{"formula": "F6Li3Lu", "sg": "Pmn2_1", "xc": "r²SCAN", "cell volume V (Z = 2) [Å³]": 201.6}
{"formula": "Ca2Sr", "sg": "Pmmn", "xc": "r²SCAN", "cell volume V [Å³]": 285.7, "number of atoms in the cell": 6, "volume per atom [Å³]": 47.62}
{"formula": "Pd2SiSr2", "sg": "C2/c", "xc": "r²SCAN", "cell volume V (20 atoms) [Å³]": 470.0}
{"formula": "S3SeTiZr", "sg": "Amm2", "xc": "GFN1-xTB (tight binding)", "remark": "doubtful: it relaxed to a cell whose proportions differ from the given one's by over 8%", "cell volume V [Å³]": 251.6, "number of formula units Z": 2}
{"formula": "SiSn", "sg": "Fm-3m", "xc": "PET-OMAD-S (machine-learned potential)", "cell volume V [Å³]": 173.2, "number of formula units Z": 4}
{"formula": "Br5HfIRb2", "sg": "I4mm", "xc": "GGA-PBEsol", "cell volume V (Z = 2) [Å³]": 625.8}
{"formula": "ZrTi3O8", "sg": "Cm", "xc": "HSE", "cell volume V [Å³]": 301.1, "number of atoms in the cell": 24, "volume per atom [Å³]": 12.54}
{"formula": "MgZnO2", "sg": "P-4m2", "xc": "r²SCAN", "cell volume V [Å³]": 47.29, "number of formula units Z": 1, "volume per atom [Å³]": 11.82}
{"formula": "Al2As3In3NSb", "sg": "Cm", "xc": "GGA-PBEsol", "cell volume V [Å³]": 473.9, "number of formula units Z": 2}
{"formula": "AlBP2", "sg": "P3m1", "xc": "GGA-PBEsol", "cell volume V (4 atoms) [Å³]": 63.13}
{"formula": "Fe5Ir", "sg": "P4/mmm", "xc": "GGA-PBEsol", "cell volume V [Å³]": 68.97, "number of formula units Z": 1}
{"formula": "InSrZn2", "sg": "F-43m", "xc": "rSCAN", "cell volume V (16 atoms) [Å³]": 369.7, "volume per atom [Å³]": 23.11}